[PET-OMat-S (machine-learned potential)] ZnAlAsS (R3m): volume of the conventional unit cell (hexagonal axes) = 263.4 Å³, number of atoms in the cell = 12, volume per atom = 21.95 Å³
[r2SCAN+SOC] BaTiP2 (R-3m, No. 166): conventional cell volume (hexagonal axes) = 273.4 Å³, number of atoms in the cell = 12
[DFT-PBEsol] YMo2W2Cu3O12 (C2/m) (remark: doubtful): unit cell volume (Z = 2) = 425.9 Å³
[DFT-r2SCAN] Y2In (P63/mmc, No. 194): unit cell volume = 170.4 Å³, number of atoms in the cell = 6
[PBE+U] Eu2WB2 (P42/mnm, No. 136): cell volume V = 417.6 Å³, number of atoms in the cell = 20, volume per atom = 20.88 Å³
[DFT-PBEsol] YScCSe (P-6m2): volume of the conventional unit cell (8 atoms) = 142.0 Å³
[PET-OMat-S (machine-learned potential)] GeFe2O4 (Fd-3m, No. 227): cell volume = 619.1 Å³, number of atoms in the cell = 56
[DFT-r2SCAN] Na2TlPO4 (Imm2, No. 44): volume of the conventional unit cell = 236.5 Å³, number of atoms in the cell = 16
[DFT-PBEsol] CrPt5 (P-62m) (remark: not the ground state): conventional cell volume = 88.03 Å³, number of atoms in the cell = 6
[SevenNet-l3i5 (machine-learned potential)] ScInN2 (Pmm2, No. 25): cell volume V = 148.2 Å³, number of formula units Z = 3, volume per atom = 12.35 Å³
[DFT-r2SCAN] NaOCN (R3m, No. 160): unit cell volume (hexagonal axes) = 165.8 Å³, number of formula units Z = 3, volume per atom = 13.82 Å³
[DFT (LDA)] hcp Al (P63/mmc) (remark: doubtful: the k-mesh, or the interpolation on it, may be too coarse): unit cell volume = 31.76 Å³, number of atoms in the cell = 2